r2SCAN run on Ta6W5Al intermetallic (space group Immm) finished: enthalpy of formation = -0.1 eV atom⁻¹
PET-OMat-S (machine-learned potential) run on ordered Hf0.5ZrTi0.5N (space group Amm2) finished: enthalpy of formation = -1.3 eV atom⁻¹